Simulation summary

Formula	Symmetry	Theory	Conventional cell volume [Å³]	Number of formula units Z
CoSi3P3	P21	r2SCAN+rVV10	427.3	4